YScRuSi₂ (yttrium scandium ruthenium silicide) (space group I4̄m2) was studied in r2SCAN, where its nearest neighbours (Si–Si) equals 2.35 Å, its nearest neighbours (Ru–Si) equals 2.59 Å, its nearest neighbours (Sc–Si) equals 2.59 Å and its nearest neighbours (Y–Si) equals 3.06 Å.